DFT results

- Au2VSb (space group Pmma): r2SCAN+rVV10 unit cell volume 1523 Å³, number of atoms in the cell 80
- Sc4ZrN5 (space group I4/m): r2SCAN unit cell volume 229.6 Å³, number of atoms in the cell 20, volume per atom 11.48 Å³
- LiCa4B3N6 (space group Im-3m): r2SCAN unit cell volume 355.7 Å³, number of atoms in the cell 28, volume per atom 12.70 Å³
- chalcopyrite AgAlS2 (space group I-42d): r2SCAN cell volume (Z = 4) 339.7 Å³, volume per atom 21.23 Å³
- VReB2 (space group I41md): PBE cell volume 152.3 Å³, number of formula units Z 4
- ordered Zn0.5Hg0.5Se0.5Te0.5 (space group P3m1): PET-MAD-S 1.6 (machine-learned potential) cell volume V (4 atoms) 116.1 Å³
- Sr2GeS4 (space group Ama2): r2SCAN cell volume (Z = 4) 726.3 Å³
- SrHfZn4Sb4 (space group P2/m): MACE-MPA-0 (machine-learned potential) (remark: doubtful: it relaxed to a cell whose proportions differ from the given one's by over 8%) volume of the unit cell 245.0 Å³, number of formula units Z 1
- AgCuCl2 (space group P2/m): r2SCAN+rVV10 unit cell volume 166.6 Å³, number of atoms in the cell 8
- α′-CoFe: EAM (force field) unit-cell volume (2 atoms) 22.75 Å³, volume per atom 11.37 Å³
- LaYO3 (space group P3m1): MACE-MPA-0+D3(BJ) (machine-learned potential) volume of the unit cell (Z = 1) 74.67 Å³, volume per atom 14.93 Å³
- CrHfO5 (space group P2_1): r2SCAN+rVV10 unit cell volume 345.2 Å³, number of atoms in the cell 28
- CoNi3 (space group R-3m): PBEsol unit cell volume (hexagonal axes, 12 atoms) 124.7 Å³
- TaNbC (space group P3m1): LDA volume of the conventional unit cell 40.59 Å³, number of formula units Z 1, volume per atom 13.53 Å³
- double perovskite Cs2NaBiF6: r2SCAN+rVV10 cell volume V (Z = 4) 748.0 Å³
- Nb6AgAu3 (space group Amm2): PBEsol unit cell volume 344.8 Å³, number of atoms in the cell 20